Ti8C3N (P6_3mc)
functional: r2SCAN
electrons per atom (filled shells, Ti 3d): 2.8
band centre from the Fermi level (filled shells, Ti 3d): -2.06 eV
electrons per atom (filled shells, C 2p): 3.4
band centre from the Fermi level (filled shells, C 2p): -3.62 eV
electrons per atom (filled shells, N 2p): 4.2
band centre from the Fermi level (filled shells, N 2p): -5.24 eV

Cs2Rb2HgSb2 (R-3m)
functional: r2SCAN+rVV10
hole mass (in the ab plane): 1.9 m_e
hole mass (along c): 37 m_e

Sc2ZnCoGa4 (Amm2)
functional: r2SCAN
formation energy: -0.51 eV per atom

vertical Sb2Te3/phosphorene heterostructure of monolayers
functional: HSE06 with r2SCAN's spin-orbit shift
computed lower sheet's gap: 1.55 eV
computed upper sheet's gap: 0.718 eV

Mg2ZnWN4 (I-42m)
functional: r2SCAN
mean Bader charge (Mg): 1.70 e
mean Bader charge (Zn): 1.12 e
mean Bader charge (W): 2.47 e
mean Bader charge (N): -1.75 e

YScPt2Sb2 (Pm)
functional: r2SCAN
energy above hull: 10 meV/atom
cohesive energy: 5.42 eV/atom
density: 9.40 g/cm³
formation energy with spin-orbit coupling: -1.303 eV/atom

Ccce AuSn4(010) on P-62m Pt2Ge(10-11), fit 2
functional: r2SCAN+rVV10
work of separation: 2.21 J/m²
shortest distance across: 2.62 Å
contact potential: -0.670 eV

ZrTiRh2Bi2 (Pm)
functional: r2SCAN shifted to the HSE06 gap
refractive index at 589 nm (at 30° from a): 6.22
refractive index at 589 nm (along b): 6.25
refractive index at 589 nm (at 50° from c): 6.26

Mg6SeS5 (C2/m), fluorine substituting for sulfur (F_S), Wyckoff site 4h, x = 0, y = 0.17, z = 0.5, growth conditions giving the lowest defect formation energy
functional: r2SCAN with HSE06 band edges
remark: further charges may be stable
formation energy with Fermi level at valence band top (charge +1): -1.53 eV
formation energy with Fermi level at valence band top (charge -1): 5.49 eV

Mg2Pd6BP (P-1)
functional: r2SCAN
unscreened plasma energy of free electrons: 3.99 eV
least unscreened plasma energy over polarisations: 2.98 eV
plasmonic quality −ε1/ε2 at 633 nm: 0.01
sunlight absorbed by an opaque piece: 45 %
daylight through a 10 nm film: 27 %
width of hyperbolic range: 0.00 eV

Hf3Rh2Al3 (P-62m)
functional: r2SCAN
colour CIELAB (L*): 81
colour CIELAB (a*): -1
colour CIELAB (b*): 3
colour CIELAB (C*): 4

Mg5Ag6Au (Immm)
functional: r2SCAN
mean Bader basin volume (Mg): 6.2 Å³
mean Bader basin volume (Ag): 26.3 Å³
mean Bader basin volume (Au): 23.9 Å³

Ni3O2(BO3) (P2/m)
functional: r2SCAN+U
magnetisation: 0.71 T
spin polarisation at Fermi level: 100 %

La10Se19 (P4_2/n), fluorine substituting for selenium (F_Se), 2a position with (x, y, z) = (0.25, 0.25, 0.25)
functional: r2SCAN+rVV10 with HSE06 band edges
remark: further charges may be stable
unpaired electrons (charge +1): 0.00
unpaired electrons (charge 0): 1

vertical GaS/HfSSe heterostructure of monolayers
functional: r2SCAN+rVV10
binding energy: 13.32 meV/Å²
spacing: 3.454 Å
interface dipole: -0.075 eV

Hf4NiGe (I422)
functional: MACE-MPA-0 (machine-learned potential)
elastic constant C44: 59.42 GPa
Poisson's ratio (Hill average): 0.331
longitudinal speed of sound in a polycrystal: 4.071 km/s
transverse speed of sound in a polycrystal: 2.048 km/s
elastic Debye temperature: 256.9 K

Sc3NiZn2 (P-3m1)
functional: vdW-DF2
density of states within about 0.2 eV of the Fermi level: 0.791 states/eV per atom

C32H26N2O4 (P-1)
functional: r2SCAN+rVV10
energy above hull: 130 meV/atom
cohesive energy: 5.31 eV/atom
density: 1.53 g/cm³

monoclinic ZrO2, chlorine substituting for oxygen neighboring germanium substituting for zirconium (Cl_O–Ge_Zr)
functional: HSE06
metastable transition level above valence band (+1/0): 4.11 eV
metastable transition level below conduction band (+1/0): 1.10 eV
metastable transition level above valence band (0/-1): 3.54 eV
metastable transition level below conduction band (0/-1): 1.66 eV

cuprite Cu2O, indium substituting for copper (In_Cu), 1 of 32 replaced
functional: r2SCAN+rVV10
substitution energy: 0.16 eV

melt-quenched amorphous 66.7TiO2·21.3Nb2O5·12La2O3
functional: r2SCAN+rVV10
remark: a learned potential made the glass
density: 4.63 g/cm³

Fe5Sn7 (I4mm)
functional: r2SCAN
nearest neighbours (Fe–Fe): 2.49 Å
nearest neighbours (Fe–Sn): 2.61 Å

beta-Si3N4, evaluated at temperature T = 600 K
functional: r2SCAN
median speed (heat carriers along the worst direction): 4.4 km/s
median lifetime (heat carriers along the worst direction): 21 ps

Ca2Mn2C2N (C2/m)
functional: r2SCAN
log moment slope with log volume: 1.20
hydrostatic bulk modulus: 108 GPa

a-Ni50Ta12B38
functional: r2SCAN
remark: a learned potential made the glass
Kubo-Greenwood resistivity at 300 K: 182 μΩ cm

Sc2Nb (C2/m)
functional: r2SCAN
elastic constant (C44): 27.7 GPa
elastic constant (C55): 47.9 GPa
elastic constant (C66): 28.0 GPa
elastic constant (C15): -0.9 GPa
elastic constant (C25): 6.1 GPa
elastic constant (C35): 9.3 GPa

Co5Al2GeB2 (P4/mbm)
functional: r2SCAN
electrons per atom (filled shells, Co 3d): 8.0
band centre from the Fermi level (filled shells, Co 3d): -2.34 eV
electrons per atom (filled shells, Al 3p): 2.2
band centre from the Fermi level (filled shells, Al 3p): -5.17 eV
electrons per atom (filled shells, Ge 4s): 1.3
band centre from the Fermi level (filled shells, Ge 4s): -10.31 eV

SrLaIr4 (F-43m)
functional: r2SCAN
mean Bader charge (Sr): 1.31 e
mean Bader charge (La): 1.54 e
mean Bader charge (Ir): -0.71 e

AgCu2GeF8 (P-1)
functional: r2SCAN
net magnetic moment: 0.08 μB per atom

Pt(001)/BaO(110) stack
functional: r2SCAN+rVV10 with HSE06 band edges
electron barrier: 1.25 eV

LaAu2PdGa2 (P-3m1)
functional: PBEsol
formation energy: -0.68 eV per atom

Y3Ir3Ga (Cmcm)
functional: r2SCAN
colour CIELAB (L*): 76
colour CIELAB (a*): 3
colour CIELAB (b*): 6
colour CIELAB (C*): 7